| Formula | Symmetry | Functional | Remark | Result |
|---|---|---|---|---|
| CsZn2(BO3)F2 | R32, no. 155 | r2SCAN | - | volume of the unit cell (hexagonal axes, 27 atoms) 473.9 Å³ |
| V3Cu2 | I4/mmm, no. 139 | LDA | - | volume of the unit cell 119.8 Å³; number of atoms in the cell 10 |
| MgBeSn2As4 | I-4, no. 82 | PET-OMAD-S (machine-learned potential) | - | volume of the unit cell 393.2 Å³; number of atoms in the cell 16 |
| Al8NAs4Sb3 | R3m, no. 160 | PBEsol | - | volume of the unit cell (hexagonal axes, Z = 3) 1131 Å³ |
| HgZnSTe | R3m | PBE | - | volume of the unit cell (hexagonal axes) 336.2 Å³; number of atoms in the cell 12 |
| AuSn2Bi | R-3m, no. 166 | TM | doubtful: it relaxed to a cell whose proportions differ from the given one's by over 8% | volume of the unit cell (hexagonal axes, 12 atoms) 307.5 Å³ |
| TaZn | P4/mmm, no. 123 | r2SCAN | - | volume of the unit cell (Z = 4) 127.8 Å³ |
| GaInAsN | R3m, no. 160 | PET-OMAD-S (machine-learned potential) | - | volume of the unit cell (hexagonal axes, Z = 3) 224.6 Å³ |
| ZnNiH3 | Pm-3m | PET-OMat-S (machine-learned potential) | - | volume of the unit cell 36.54 Å³; number of formula units Z 1; volume per atom 7.307 Å³ |
| inverse spinel NiCo2O4 | P4122, no. 91 | r2SCAN+U | - | volume of the unit cell 270.8 Å³; number of formula units Z 4; volume per atom 9.670 Å³ |
| V2CN | P4/mmm, no. 123 | LDA | - | volume of the unit cell 33.58 Å³; number of atoms in the cell 4 |
| Y2NiCoO6 | R-3, no. 148 | r2SCAN+U | - | volume of the unit cell (hexagonal axes) 318.0 Å³; number of formula units Z 3 |
| KAsO3 | P-1, no. 2 | r2SCAN | - | volume of the unit cell (Z = 6) 528.0 Å³; volume per atom 17.60 Å³ |
| CaSnF6 | P312 | LDA | - | volume of the unit cell 114.4 Å³; number of formula units Z 1; volume per atom 14.30 Å³ |
| D019 Ti3In | - | r2SCAN | - | volume of the unit cell 143.9 Å³; number of formula units Z 2 |
| Sr2Mg4Bi3Sb | Amm2, no. 38 | r2SCAN | - | volume of the unit cell 613.6 Å³; number of formula units Z 2 |